1. tetragonal Rb₂TaSCl₅ [I4mm]: DD-RSH-CAM calculated band gap 4.97 eV
2. cubic BaCaAuBi [F-43m]: r2SCAN+rVV10 one-dimensional rms displacement of Ba atoms at 298 K 0.133 Å, one-dimensional rms displacement of Ca atoms at 298 K 0.151 Å, one-dimensional rms displacement of Au atoms at 298 K 0.228 Å, one-dimensional rms displacement of Bi atoms at 298 K 0.128 Å
3. ScNiCu2 [I-4m2]: r²SCAN V/N 13.3 Å³/atom
4. monoclinic Mg₃TaNb₂N₆ [C2/m]: PBEsol+DMFT largest long-lived d-shell local moment in the paramagnetic state 0.098 μB, largest instantaneous d-shell magnetic moment 1.572 μB, quasiparticle mass renormalisation 1.083
5. Pd5ZnSe [P4/mmm], (101) surface, ending in half a plane of Pd over Pd and Pd: r²SCAN surface energy σ 1.25 J m-2
6. triclinic Cu₂InAlSeS₃ [P1]: DD-RSH-CAM with spin-orbit coupling calculated DD-RSH-CAM direct–fundamental gap difference Eg,dir − Eg 0.00 eV
7. tetragonal SrZnIn₂Sn [I4mm]: LDA mean density of states in a window of roughly ±0.4 eV centred on EF 0.318 states/eV per atom
8. orthorhombic BaLaAgTe₂Se [Cmcm]: r2SCAN+rVV10 electron effective mass m* 0.61 m_0